Crystal  Theory  Sommerfeld coefficient γ [mJ/(mol K²)]
anti-CdI2-type Ti2O  PBEsol+DMFT  2.955